Computed values

## Ru(0001) on corundum-type Al2O3(11−20)
r2SCAN+rVV10 results
interfacial distance: 1.83 Å

## Bi(0001) on Nb2O5(111)
r2SCAN+rVV10 results
interfacial distance: 2.37 Å

## Fe(110) on TaN-terminated Ta2N(−12−11)
r2SCAN+rVV10 results
interfacial distance: 2.07 Å

## CuPd(110) on PbWO4(101)
r2SCAN+rVV10 results
interfacial distance: 2.13 Å

## Rh(111) on ZnWO4(010)
r2SCAN+rVV10 results
interfacial distance: 2.00 Å

## Ni(111) on NbN(110)
r2SCAN+rVV10 results
interfacial distance: 2.09 Å

## Sb(0001) on PtCoO2(01−12)
r2SCAN+rVV10 results
interfacial distance: 1.94 Å

## Ir(111) on α-cristobalite-type SiO2(101)
r2SCAN+rVV10 results
interfacial distance: 2.41 Å

## V(110) on KCl(110)
r2SCAN+rVV10 results
interfacial distance: 1.97 Å

## Au(111) on LaInO3(100) (orthorhombic perovskite structure)
r2SCAN+rVV10 results
interfacial distance: 2.15 Å